- GeHfO3 (#221): MACE-MPA-0 (machine-learned potential) volume of the conventional unit cell 69.08 Å³, number of atoms in the cell 5
- ZnBeTe2 (P-4m2): r2SCAN+rVV10 volume of the conventional unit cell 100.8 Å³, number of atoms in the cell 4